Calculated properties

1. Fe<sub>5</sub>Pt<sub>4</sub> (space group I4/mmm): EAM (force field) volume of the unit cell (Z = 2) 225.9 Å³, volume per atom 12.55 Å³
2. CaTaF<sub>7</sub> (space group Imma): r²SCAN volume of the unit cell 689.4 Å³, number of atoms in the cell 36
3. Hg4SnSeTe4 (space group R3m): GGA-PBEsol volume of the unit cell (hexagonal axes, 30 atoms) 807.0 Å³
4. TiRhAs (space group F-43m): r²SCAN volume of the unit cell 200.8 Å³, number of formula units Z 4
5. In<sub>2</sub>LuAlSe<sub>2</sub>S<sub>4</sub> (space group P1): MACE-MPA-0+D3(BJ) (machine-learned potential) volume of the unit cell 218.5 Å³, number of atoms in the cell 10
6. Mn2NiPt9 (space group P-3m1): HSE (remark: doubtful) volume of the unit cell 178.3 Å³, number of atoms in the cell 12, volume per atom 14.86 Å³
7. Fr<sub>2</sub>MgZn<sub>3</sub>F<sub>12</sub> (space group R-3m): r²SCAN volume of the unit cell (hexagonal axes) 828.9 Å³, number of atoms in the cell 54
8. rhombohedral LaAlO3 (space group R-3c): LDA volume of the unit cell (hexagonal axes) 316.1 Å³, number of atoms in the cell 30
9. Na<sub>3</sub>Sr<sub>2</sub>TaO<sub>6</sub> (space group Fddd): r²SCAN volume of the unit cell 1315 Å³, number of atoms in the cell 96, volume per atom 13.70 Å³
10. CdBi<sub>2</sub>O<sub>6</sub> (space group P4<sub>2</sub>/mnm): GGA-PBE volume of the unit cell 263.1 Å³, number of atoms in the cell 18
11. CeSbSe (space group P4/nmm): r2SCAN+rVV10 volume of the unit cell (6 atoms) 161.9 Å³
12. Ba<sub>2</sub>P<sub>2</sub>O<sub>7</sub> (space group Pnma): r²SCAN volume of the unit cell (44 atoms) 726.4 Å³
13. Ti<sub>3</sub>W<sub>3</sub>Al<sub>2</sub>C<sub>4</sub> (space group P3m1): PET-OMAD-S (machine-learned potential) volume of the unit cell 144.2 Å³, number of formula units Z 1
14. Hg<sub>2</sub>WO<sub>4</sub> (space group C2/c): HSE volume of the unit cell 470.1 Å³, number of atoms in the cell 28
15. Mg2AsBr (space group R3m): PET-OMat-S (machine-learned potential) volume of the unit cell (hexagonal axes, Z = 3) 359.1 Å³, volume per atom 29.93 Å³
16. Tm5Al2Sb (space group Fmmm): r²SCAN volume of the unit cell 1621 Å³, number of formula units Z 8
17. ZnGa<sub>2</sub>Te<sub>4</sub> (space group P-42m): r²SCAN volume of the unit cell 214.1 Å³, number of formula units Z 1
18. AlW4 (space group I4/m): r²SCAN volume of the unit cell 156.5 Å³, number of atoms in the cell 10, volume per atom 15.65 Å³
19. Al<sub>2</sub>B<sub>3</sub>As<sub>3</sub>Sb<sub>2</sub> (space group Imm2): r²SCAN volume of the unit cell 384.2 Å³, number of atoms in the cell 20
20. TiTa<sub>2</sub>B<sub>2</sub> (space group P4/mbm): r²SCAN volume of the unit cell (10 atoms) 121.4 Å³, volume per atom 12.14 Å³
21. PbCr2O5 (space group P21/m): GGA-PBEsol (remark: not the ground state) volume of the unit cell (Z = 2) 207.4 Å³, volume per atom 12.96 Å³
22. RbBiO<sub>3</sub> (space group Pm-3m): LDA volume of the unit cell 76.57 Å³, number of formula units Z 1
23. B1 ScSb: GGA-PBE volume of the unit cell 203.1 Å³, number of formula units Z 4, volume per atom 25.39 Å³
24. VCu (space group Pm-3m): HSE12 volume of the unit cell 25.34 Å³, number of formula units Z 1, volume per atom 12.67 Å³
25. N2S3Br2 (space group P21): r2SCAN+D4 volume of the unit cell (Z = 2) 329.8 Å³
26. Ti<sub>2</sub>AlCu (space group P4/mmm): GGA-PBEsol volume of the unit cell 58.55 Å³, number of formula units Z 1
27. B2 SrO: r2SCAN0 volume of the unit cell (Z = 1) 29.56 Å³
28. NaLaMn<sub>2</sub>Si<sub>2</sub> (space group P4mm): r²SCAN volume of the unit cell 125.7 Å³, number of formula units Z 1
29. BiRhBr<sub>6</sub> (space group C2): LDA volume of the unit cell (16 atoms) 440.5 Å³, volume per atom 27.53 Å³
30. Cd<sub>4</sub>Te<sub>3</sub>S (space group I-42m): r2SCAN+rVV10 volume of the unit cell (16 atoms) 511.0 Å³, volume per atom 31.94 Å³
31. Rb<sub>2</sub>Sc<sub>2</sub>F<sub>4</sub>Br<sub>3</sub>Cl (space group I4mm): BEEF-vdW volume of the unit cell (24 atoms) 628.5 Å³
32. CaMgAl<sub>4</sub> (space group F-43m): AM05 volume of the unit cell 475.1 Å³, number of formula units Z 4, volume per atom 19.80 Å³